Q: What does r2SCAN give for LiHoS2 (R-3m) (remark: 4f levels left out)?
A: The computed minimum direct band gap is 3.41 eV.

Q: What does r2SCAN+rVV10 shifted to the HSE06 gap give for K3Ac2PuS6 (C2/m)?
A: The refractive index approximately perpendicular to (001) at a wavelength of 589 nm is 1.97, the index of refraction at 589 nm along a principal axis tilted 3° from a is 2.09 and the RI at 589 nm (along b) is 2.10.

Q: What does PET-MAD-S 1.6 (machine-learned potential) give for HfTi5N6 (P-6m2)?
A: The lowest optical phonon frequency at Γ (imaginary shown as negative) is 85.95 cm⁻¹.

Q: What does r2SCAN+U give for NiCo(TeO3)2 (C2)?
A: The E above hull is 46 meV atom⁻¹, the theoretical density is 5.44 g/cm3 and the E_form (SOC) is -1.189 eV atom⁻¹.

Q: What does HSEsol give for Ta5CdSe12 (P31m) (far pair)?
A: The near-Fermi-level density of states (DOS, window half-width ≈ 0.4 eV) is 0.397 states/eV per atom.

Task: estimate the r2SCAN with HSE06 band edges result for N on S's site in antifluorite Na2S (Fm-3m) (in the growth that favours it most).
Answer: midgap formation energy 2.42 eV

Task: estimate the r2SCAN result for HfTi3C2As2 (P3m1) (remark: metallic, and in good metals electrons carry most of the heat).
Answer: electronic heat conductivity λe at 300 K by the Wiedemann–Franz–Lorenz law 14 W m-1 K-1, B/G 2.02, longitudinal wave speed cL 6.32 km/s, transverse acoustic velocity 3.45 km/s, mean sound velocity vm 3.85 km/s, Debye temperature 476 K and minimum lattice thermal conductivity 1.3 W m-1 K-1

Task: estimate the r2SCAN result for Sc3Ni2Ge3 (Cmcm).
Answer: Vzz at the Ni nucleus 2.38 ×10²¹ V/m², η of the EFG at Ni 0.87, magnitude of e²qQ/h at the Ni site 9.30 MHz and highest NQR transition frequency for Ni 5.20 MHz

Q: What does HSE06 with spin–orbit coupling give for an AlAs/Zn0.25Mg0.75S0.6875Se0.3125 heterostructure, (110) orientation, at the in-plane lattice constant of GaAs?
A: The valence band offset ΔEv (positive if lower in Zn0.25Mg0.75S0.6875Se0.3125) is 1.594 eV, the computed energy gap of AlAs is 1.969 eV and the computed energy gap of Zn0.25Mg0.75S0.6875Se0.3125 is 3.641 eV.

Q: What does r2SCAN+rVV10 give for Sr2CuAl (R3m)?
A: The C11 is 41.0 GPa, the C12 is 19.7 GPa, the C13 is 13.9 GPa, the C33 is 25.3 GPa, the C44 is 6.1 GPa and the C14 is 2.9 GPa.

Q: What does r2SCAN with HSE06 band edges give for the P(i) defect in Al2AsP (P-4m2)?
A: The E_ZPL (hole capture, initial charge 0) is 0.97 eV, the Franck–Condon shift for hole capture at charge 0 is 0.80 eV, the average vibrational quantum for hole capture by a center of charge 0 is 16 meV, the Huang–Rhys factor (lower bound) for hole capture in the 0 charge state is 49.9 and the classical hole capture barrier from the configuration coordinate diagram (initial charge 0) is 0.01 eV.

Q: What does r2SCAN give for PbSnSSe (P2/m) (uniaxial [100] strain of -1.5%)?
A: The strain energy per atom is 0.937 meV atom⁻¹ and the tension-positive uniaxial stress is -0.770 GPa.

Q: What does r2SCAN+rVV10 give for Ba2MnHfSe5 (Cmc2_1)?
A: The E above hull is 34 meV atom⁻¹, the cohesive energy is 4.92 eV atom⁻¹, the theoretical density is 5.96 g/cm3 and the E_form (SOC) is -1.794 eV atom⁻¹.

Q: What does r2SCAN give for TlSbF4 (P21/c)?
A: The C11 is 40.6 GPa, the C12 is 19.8 GPa, the C13 is 16.3 GPa, the C22 is 27.4 GPa, the C23 is 15.0 GPa and the C33 is 21.2 GPa.

Task: estimate the r2SCAN+rVV10 with HSE06 band edges result for Cmcm InVO4(010) on C2/c Y2GeO5(20-1).
Answer: valence band offset ΔEv (positive if lower in Y2GeO5) -1.06 eV and conduction band offset ΔEc (positive if lower in Y2GeO5) -2.27 eV

Q: What does r2SCAN give for InSn3 (P-6m2)?
A: The In–In nearest-neighbor distance is 3.33 angstrom and the Sn–Sn nearest-neighbor distance is 3.33 angstrom.

Task: estimate the GW (G0W0@r2SCAN) result for PtSnS4 (P2/m).
Answer: computed minimum direct band gap 2.21 eV, QP weight at the VBM 0.74, CBM quasiparticle weight Z 0.76, computed electronic band gap Eg with SOC included 1.92 eV and computed smallest same-k valence-to-conduction gap with SOC 2.24 eV

Q: What does r2SCAN give for Ta9VO25 (I-4)?
A: The frequency of the most intense IR-active phonon is 738 cm⁻¹, the integrated molar absorption coefficient of the strongest IR band is 14901 km/mol, the total IR intensity is 70114 km/mol and the maximum polar-mode LO frequency ωLO is 1023 cm⁻¹.

Task: estimate the r2SCAN result for CeNi2Al3 (P6/mmm).
Answer: volume dependence of the magnetic moment, ∂ln m/∂ln V 5.36 and bulk modulus −V(∂P/∂V) 104 GPa

Q: What does r2SCAN give for h-TbInO3 (remark: signs depend on the cell's orientation)?
A: The electronic EO coefficient r33^el is -0.13 pm/V, the electronic EO coefficient r51^el is 0.19 pm/V and the electronic EO coefficient r13^el is 0.19 pm/V.

Q: What does HSE06 give for A-type Sc2O3?
A: The computed minimum direct band gap is 5.64 eV.
In the lab, Sc2O3 (Ia-3) shows a band gap of 6.0 eV (approximate).

Task: estimate the r2SCAN result for Cu4Mg2SiGeS8 (Pm).
Answer: lowest optical phonon frequency at Γ (imaginary shown as negative) 60.18 cm⁻¹

Q: What does r2SCAN give for S-doped Cu at 700 K?
A: The Gibbs energy of GB segregation is -0.949 eV, the segregation energy at the most favourable site is -1.27 eV and the solute misfit volume is 3.91 Å^3.

Q: What does r2SCAN give for MgSn(PO4)2 (C2/m)?
A: The F_vib including zero-point energy at 50 K is 94 meV atom⁻¹, the F_vib including zero-point energy at 100 K is 93 meV atom⁻¹, the F_vib including zero-point energy at 200 K is 87 meV atom⁻¹, the F_vib including zero-point energy at 298 K is 75 meV atom⁻¹, the F_vib including zero-point energy at 600 K is 7 meV atom⁻¹ and the F_vib including zero-point energy at 1000 K is -135 meV atom⁻¹.